First-principles data

formula	symmetry	functional	remark	result
Ni₂ZnAsO₆	P1	r2SCAN+U	-	AFM ordering temperature (TN) 98 K; molecular-field ordering temperature 155 K; θCW 38 K; magnon bandwidth W 98 meV; maximum spin wave speed c_max 9.3 km s⁻¹
magnesium scandium chromium sulfide MgScCrS₄	Imma	r²SCAN	-	AFM ordering temperature (TN) 43 K; molecular-field ordering temperature 87 K; θCW 47 K; magnon bandwidth W 31 meV; maximum spin wave speed c_max 3.4 km s⁻¹; smallest spin wave velocity 1.5 km s⁻¹
intermetallic Sc₂ZnSn	P4/mmm	r²SCAN	-	AFM ordering temperature (TN) 180 K; molecular-field ordering temperature 290 K; θCW 255 K; magnon bandwidth W 667 meV
Co₂NiAsO₆	R3	r2SCAN+U	-	AFM ordering temperature (TN) 25 K; molecular-field ordering temperature 34 K; θCW -1.4 K
iron thorium selenide FeTh₂Se₅	C2/c	r²SCAN	-	AFM ordering temperature (TN) 143 K; molecular-field ordering temperature 217 K; θCW -200 K; magnon bandwidth W 32 meV; maximum spin wave speed c_max 18 km s⁻¹; smallest spin wave velocity 9.6 km s⁻¹
wilhelmkleinite (ZnFe₂As₂O₁₀H₂)	-	r2SCAN+U	-	AFM ordering temperature (TN) 68 K; molecular-field ordering temperature 155 K; θCW -194 K; magnon bandwidth W 17 meV; maximum spin wave speed c_max 8.3 km s⁻¹; smallest spin wave velocity 0.88 km s⁻¹
FeGa2VO6	C2/c	r2SCAN+U	-	AFM ordering temperature (TN) 16 K; molecular-field ordering temperature 31 K; θCW 26 K; magnon bandwidth W 14 meV; maximum spin wave speed c_max 0.74 km s⁻¹; smallest spin wave velocity 0.32 km s⁻¹
FeSb₂F₈	P-1	r2SCAN+U+rVV10	-	AFM ordering temperature (TN) 1.7 K; molecular-field ordering temperature 3.2 K; θCW -2.7 K; magnon bandwidth W 0.54 meV; maximum spin wave speed c_max 0.38 km s⁻¹; smallest spin wave velocity 0.06 km s⁻¹
FeCa₂O₃Br	P4/nmm	r²SCAN	-	AFM ordering temperature (TN) 412 K; molecular-field ordering temperature 916 K; θCW -844 K; magnon bandwidth W 103 meV; maximum spin wave speed c_max 42 km s⁻¹
CsAgMnCl4	P21/m	r2SCAN+U+rVV10	-	AFM ordering temperature (TN) 1.4 K; molecular-field ordering temperature 3.3 K; θCW -5.8 K; magnon bandwidth W 0.40 meV; maximum spin wave speed c_max 0.27 km s⁻¹; smallest spin wave velocity 0.04 km s⁻¹
intermetallic Y₅FeAg₂	Pbam	r²SCAN	-	AFM ordering temperature (TN) 50 K; molecular-field ordering temperature 75 K; θCW 0.45 K; magnon bandwidth W 28 meV; smallest spin wave velocity 4.0 km s⁻¹
FrNiVF6	Imma	r2SCAN+U	-	AFM ordering temperature (TN) 3.2 K; molecular-field ordering temperature 28 K; θCW -43 K; magnon bandwidth W 8.9 meV; maximum spin wave speed c_max 4.0 km s⁻¹
cesium iron oxide CsFeO₂	Fd-3m	r²SCAN	-	AFM ordering temperature (TN) 1150 K; molecular-field ordering temperature 1780 K; θCW -1700 K; magnon bandwidth W 206 meV; maximum spin wave speed c_max 67 km s⁻¹
ScTi3Co2	Pmc21	r²SCAN	-	AFM ordering temperature (TN) 141 K; molecular-field ordering temperature 224 K
calcium lanthanum copper oxide CaLaCu₂O₅	P4/mmm	r²SCAN	The state that began with all its spins parallel has lost its moments, and lies 54 meV per spin above this order in r2SCAN, which is far less than parallel spins do in the model. So its spins don't follow the model, and none of these values can be relied on	AFM ordering temperature (TN) 436 K; molecular-field ordering temperature 641 K; θCW -164 K; magnon bandwidth W 560 meV; maximum spin wave speed c_max 130 km s⁻¹
GaCr5S8	Cm	r²SCAN	-	AFM ordering temperature (TN) 127 K; molecular-field ordering temperature 238 K; θCW -16 K; magnon bandwidth W 60 meV; maximum spin wave speed c_max 7.0 km s⁻¹; smallest spin wave velocity 5.6 km s⁻¹